First-principles data

Formula, Symmetry, Functional, Result
CrMn₂Si, Fm-3m, DFT-PBEsol, unit-cell volume 169.5 Å³; number of formula units Z 4
Al₅P₃Se₃, Pmm2, DFT (LDA), unit cell volume 238.7 Å³; number of atoms in the cell 11